Calculations on As1 Cd1 K1 (P4/nmm, tetragonal) with DD-RSH-CAM with spin-orbit coupling yield a calculated band gap of 0.98 eV.

With PBE+U, we obtain for Fe4O5 (Cmcm) a magnetic moment of 0.22 μB/atom.